Calculated properties

Compound  Symmetry  Case  Functional  Remark  Result
monoclinic Bi$_{2}$GeO$_{5}$  C2/c  -  r2SCAN  -  modulus of rigidity (G) 25.3 GPa; E 65.0 GPa; Poisson coefficient 0.29; density ρ 7.52 g/cm^3; bulk modulus 49.2 GPa; universal elastic anisotropy (A$_{U}$) 3.5
ThNF  R-3m  -  HSE06+BSE  doubtful  lowest direct exciton binding energy 0.523 eV; n(589 nm) with excitonic effects 2.352
Rb3TlU2Te6  C2/m  -  r²SCAN+rVV10  -  largest magnetic moment from the spin density integrated over an atomic sphere 2.15 μB
tetragonal Hf$_{4}$CuSi  P4/mcc  neutral point defect O$_{i}$, supercell size: 24 atoms, reference: pure elements  PBEsol  -  formation energy E$_{f}$ -4.21 eV
elpasolite K$_{2}$LiInF$_{6}$  -  -  r2SCAN  -  Li–F nearest-neighbor distance 2.03 Å; In–F nearest-neighbor distance 2.07 Å; K–F nearest-neighbor distance 2.90 Å
hexagonal YNi$_{2}$Sb  P6$_{3}$/mmc  -  PET-OMat-S (machine-learned potential)  -  c$_{44}$ 55.73 GPa; Poisson's ratio (Hill) 0.308; longitudinal wave speed c$_{L}$ in a polycrystal 4.733 km s⁻¹; v$_{t}$ (polycrystal) 2.490 km s⁻¹; Debye temperature from elastic constants 318.4 K
Lu3Au3Sb4  I-43d  at 300 K  r2SCAN  -  ω at 50% κ$_{ph}$ accumulation (100 nm grains) 30 cm⁻¹; ω at 90% κ$_{ph}$ accumulation (100 nm grains) 93 cm⁻¹
tetragonal MgGa$_{2}$Bi  P4/mmm  -  r2SCAN  -  ω$_{p}$ 7.64 eV; Fermi velocity v$_{F}$ (rms) 12.2 ×10⁵ m/s; ρ$_{0}$ × λ 10.6 ×10⁻¹⁶ Ω m²; lowest plasma frequency ω$_{p}$ 7.52 eV; largest principal plasma frequency 7.70 eV; product of bulk resistivity and mean free path (ρ$_{0λ}$) along the optimal axis 10.6 ×10⁻¹⁶ Ω m²
Zr2CoAs2  P63/mmc  -  HSE06  -  lowest ω$_{opt}$(Γ) (< 0 if imaginary) 91.94 cm⁻¹
monoclinic GaSi$_{3}$C$_{3}$N  Pm  at T = 600 K  r2SCAN  -  ω at 50% κ$_{ph}$ accumulation (100 nm grains) 242 cm⁻¹; ω at 90% κ$_{ph}$ accumulation (100 nm grains) 427 cm⁻¹
rhombohedral Pb$_{4}$LaSb$_{3}$O$_{13}$  R3m  -  r2SCAN  -  calculated minimum direct band gap 2.11 eV; calculated band gap in the presence of spin-orbit coupling 1.83 eV
monoclinic Ba$_{2}$Zn$_{2}$Al$_{3}$  C2/m  -  r2SCAN  -  interband contribution to ε$_{2}$ at 3 eV 13; interband contribution to ε$_{2}$ at 5 eV 4.5
orthorhombic MoCoB  Pnma  -  r2SCAN  -  (ρλ)_max (worst transport axis) 44.2 ×10⁻¹⁶ Ω m²
tetragonal V$_{2}$AlSb$_{3}$  P$\bar{4}$m2  -  r2SCAN  -  vanadium 3d density of states at the Fermi energy per eV per vanadium atom 0.51; aluminum 3p density of states at the Fermi energy per eV per aluminum atom 0.045; antimony 5s density of states at the Fermi energy per eV per antimony atom 0.003; antimony 5p density of states at the Fermi energy per eV per antimony atom 0.056
trigonal Sr$_{2}$IrGa$_{6}$  P$\bar{3}$m1  -  r2SCAN  -  Fermi-level density of states g(E$_{F}$) in the presence of SOC 0.31 per eV per atom
orthorhombic Fe$_{2}$Ni$_{3}$Rh  Cmmm  -  r2SCAN  metallic, and in good metals electrons carry most of the heat  Pugh ratio (K/G) 2.30; v$_{l}$ 5.92 km s⁻¹; sound velocity v$_{T}$ (shear mode) 3.11 km s⁻¹; mean sound speed 3.47 km s⁻¹; Debye temperature 456 K; minimum lattice thermal conductivity 1.3 W/mK
MnCoSi4  I41/acd  -  r2SCAN  -  net spin moment 0.00 Bohr magnetons per atom
Mg(NH3)2Cl2  C2/m  O on Cl's site  HSE06  The perfect crystal gains by a distortion that a defect or a carrier set off in another calculation, so it is probably unstable at 0 K, and these numbers are for the undistorted form  (0/1+) thermodynamic transition level above the valence band edge 1.51 eV; (0/1+) thermodynamic transition level below the conduction band edge 4.86 eV; (1−/0) thermodynamic transition level above the valence band edge 2.82 eV; (1−/0) thermodynamic transition level below the conduction band edge 3.55 eV
orthorhombic Nb$_{3}$V$_{2}$Rh  Cmmm  -  r2SCAN  -  width of the energy range where the principal components of Re ε differ in sign 0.00 eV; average interband ε₂ between 800 and 2500 nm 69
triclinic C$_{16}$H$_{20}$Cl$_{2}$CuN$_{8}$O$_{6}$  P$\bar{1}$  -  r²SCAN+rVV10  -  elastic stiffness constant C$_{44}$ 19.1 GPa; elastic stiffness constant C$_{55}$ 13.9 GPa; elastic stiffness constant C$_{66}$ 11.5 GPa; elastic stiffness constant C$_{14}$ 4.7 GPa; elastic stiffness constant C$_{15}$ 6.0 GPa; elastic stiffness constant C$_{16}$ -0.3 GPa
tetragonal Sc$_{4}$Rh$_{3}$Ga  P4/mmm  -  r2SCAN  -  volume-normalised absorption cross-section of a small spherical particle in water over 400–700 nm 20 μm²/μm³; volume-normalised absorption cross-section of a small spherical particle in water over 700–1350 nm 5.6 μm²/μm³
rhombohedral SrCa$_{2}$Cu$_{9}$  R$\bar{3}$m  -  r2SCAN  -  real permittivity ε′ at 633 nm -9.4; absorptive part ε$_{2}$ of the complex permittivity for 633 nm light 8.0
vacancy-ordered double perovskite Rb$_{2}$PdCl$_{6}$  -  -  r²SCAN+rVV10  -  compression modulus 20 GPa
monoclinic AgGeNbO$_{5}$  C2/c  conduction-band electrons  HSE06 + spin-orbit coupling  -  peak relaxation-time-normalized power factor at 300 K 10 ×10¹⁰ W/(m K² s); peak relaxation-time-normalized power factor at 600 K 28 ×10¹⁰ W/(m K² s); peak relaxation-time-normalized power factor at 900 K 44 ×10¹⁰ W/(m K² s)